r2SCAN+U gives ZnFeO(PO<sub>4</sub>) in Cc a mean atomic volume of 11.6 Å3/atom.
HSE predicts that Mg<sub>5</sub>InGa<sub>6</sub>Al<sub>3</sub>Te<sub>20</sub> in C2 has a calculated smallest valence-to-conduction band separation at the same k-point of 2.40 eV and a calculated band gap in the presence of spin-orbit coupling of 1.97 eV.
r2SCAN+rVV10 predicts that ordered FeTe<sub>0.75</sub>S<sub>0.25</sub> in P4mm has a hull distance of 3 meV atom⁻¹, an E<sub>coh</sub> of 3.99 eV atom⁻¹, a density of 5.68 g cm⁻³ and a heat of formation with spin-orbit effects included of -0.200 eV atom⁻¹.
HSE gives the Be<sub>B</sub> defect in CoBO<sub>3</sub> in R-3c a (0/+1) charge transition level above the VBM of 0.28 eV, a (0/+1) charge transition level below the CBM of 2.99 eV, a (−1/0) charge transition level above the VBM of 0.97 eV and a (−1/0) charge transition level below the CBM of 2.30 eV.
r²SCAN gives TiV2Si6 in C222 an enthalpy of formation of -0.48 eV atom⁻¹.
r²SCAN gives Y2RhCuAl4 in Amm2 a mean atomic volume of 18.5 Å3/atom.
r2SCAN with spin–orbit coupling gives holes in Ba<sub>4</sub>O<sub>3</sub> in P-43m (remark: The undoped crystal's own electrons and holes change the coefficient by 10 μV/K or more up to 10¹⁸ per cm³ at 300 K, up to 10¹⁹ at 600 K and up to 10²⁰ at 900 K, and the second set's often at heavier doping and lower temperature too. Those values, of which some even have their sign reversed, hang on the gap, and on giving electrons and holes the same relaxation time. r2SCAN usually makes a gap too narrow. HSE06 gives these bands a gap of 0.46 eV) a 300 K Seebeck coefficient when doped to 1e+18 carriers per cubic centimeter of 517 uV/K, a 300 K Seebeck coefficient when doped to 1e+19 carriers per cubic centimeter of 342 uV/K, a 300 K Seebeck coefficient when doped to 1e+20 carriers per cubic centimeter of 161 uV/K and a 300 K Seebeck coefficient when doped to 1e+21 carriers per cubic centimeter of 62 uV/K.
HSE predicts that Ba<sub>2</sub>FeScAsO<sub>3</sub> in P4/nmm has a calculated smallest valence-to-conduction band separation at the same k-point of 1.40 eV.